Calculated properties

NbMn4Zn in F-43m | r2SCAN | average QTAIM atomic volume of Nb 15.5 Å³ | average QTAIM atomic volume of Mn 12.9 Å³ | average QTAIM atomic volume of Zn 13.9 Å³
tetragonal Ni$_2$PtCu in I4/mmm, tetragonal | r2SCAN | average QTAIM atomic volume of Ni 10.5 Å³ | average QTAIM atomic volume of Pt 17.0 Å³ | average QTAIM atomic volume of Cu 10.3 Å³
TiSnTe2 in R-3m | r2SCAN+rVV10 | average QTAIM atomic volume of Ti 10.8 Å³ | average QTAIM atomic volume of Sn 35.1 Å³ | average QTAIM atomic volume of Te 34.1 Å³
orthorhombic Rh$_2$SnSb in Pmn2$_1$, orthorhombic | r2SCAN | average QTAIM atomic volume of Rh 18.3 Å³ | average QTAIM atomic volume of Sn 18.0 Å³ | average QTAIM atomic volume of Sb 19.4 Å³
monoclinic Ag$_4$OF$_3$ in C2/m, monoclinic | r2SCAN | average QTAIM atomic volume of Ag 16.5 Å³ | average QTAIM atomic volume of O 11.6 Å³ | average QTAIM atomic volume of F 11.4 Å³
BaV2O6 in P21/c | r2SCAN | average QTAIM atomic volume of Ba 23.8 Å³ | average QTAIM atomic volume of V 6.8 Å³ | average QTAIM atomic volume of O 13.8 Å³
CaAu4Bi in F-43m | r2SCAN | average QTAIM atomic volume of Ca 13.7 Å³ | average QTAIM atomic volume of Au 21.6 Å³ | average QTAIM atomic volume of Bi 27.4 Å³
orthorhombic NiRuRh$_2$ in Pmmm, orthorhombic | r2SCAN | average QTAIM atomic volume of Ni 10.5 Å³ | average QTAIM atomic volume of Ru 13.4 Å³ | average QTAIM atomic volume of Rh 13.9 Å³
CsMgScSe3 in P21/m | r2SCAN+rVV10 | average QTAIM atomic volume of Cs 37.9 Å³ | average QTAIM atomic volume of Mg 6.2 Å³ | average QTAIM atomic volume of Sc 11.2 Å³ | average QTAIM atomic volume of Se 39.6 Å³
tetragonal CrRuIr$_2$ in P4/mmm, tetragonal | r2SCAN | average QTAIM atomic volume of Cr 9.0 Å³ | average QTAIM atomic volume of Ru 13.6 Å³ | average QTAIM atomic volume of Ir 16.1 Å³
orthorhombic LaCrAl$_4$ in Pmma, orthorhombic | r2SCAN | average QTAIM atomic volume of La 23.4 Å³ | average QTAIM atomic volume of Cr 22.4 Å³ | average QTAIM atomic volume of Al 17.7 Å³
tetragonal Ca$_2$Pt$_4$Si$_3$As in P$\bar{4}$m2, tetragonal | r2SCAN | average QTAIM atomic volume of Ca 13.1 Å³ | average QTAIM atomic volume of Pt 24.3 Å³ | average QTAIM atomic volume of Si 12.9 Å³ | average QTAIM atomic volume of As 17.2 Å³